NiAs-type barium oxide by PET-OMAD-S+D3(BJ) (machine-learned potential) → unit cell volume 78.12 Å³, number of formula units Z 2, volume per atom 19.53 Å³
B2 CoFe by AM05 → unit cell volume 22.01 Å³, number of formula units Z 1
In<sub>2</sub>GaAlSb<sub>4</sub> [I-42m] by DFT-r2SCAN → unit cell volume 513.6 Å³, number of formula units Z 2, volume per atom 32.10 Å³
ordered Ba<sub>0.5</sub>Ca<sub>0.5</sub>CO<sub>3</sub> [R32] by DFT-HSE06 → unit cell volume (hexagonal axes, 30 atoms) 431.1 Å³
Pb<sub>2</sub>In<sub>2</sub>O<sub>5</sub> [P4/mmm] by DFT-HSE06 → unit cell volume (9 atoms) 139.6 Å³, volume per atom 15.52 Å³
MgCd<sub>3</sub>Te<sub>4</sub> [Pmm2] by PET-OMat-S (machine-learned potential) → unit cell volume 286.9 Å³, number of formula units Z 1, volume per atom 35.86 Å³
CaTi<sub>2</sub>S<sub>5</sub> [C2] by DFT-PBEsol → unit cell volume 984.3 Å³, number of atoms in the cell 48, volume per atom 20.51 Å³
Sn<sub>2</sub>WO<sub>7</sub> [P-1] by r2SCAN+rVV10 → unit cell volume (Z = 2) 235.6 Å³, volume per atom 11.78 Å³